Computed values

At the rev-vdW-DF2 level, PtMoS4 [C2/m] shows a bulk modulus of 54 GPa.
According to r2SCAN meta-GGA, Li8PtO6 [R-3] has a bulk modulus of 108 GPa.
At the DFT (PBEsol) level, GeV3C3Sn [Amm2] shows a bulk modulus of 137 GPa.
At the r2SCAN meta-GGA level, YNi3B2 [P6/mmm] shows a bulk modulus of 201 GPa.